DFT results

Compound	Space group	Functional	Density of states at the Fermi level [per eV per atom]
Mg7Zn3	P63mc	r2SCAN	0.31
BaPd5Ge2	Immm	r2SCAN	0.47
Mo2Cr4Ge3C3	C2/c	r2SCAN	0.56
BaAgAu	P-6m2	r2SCAN	0.30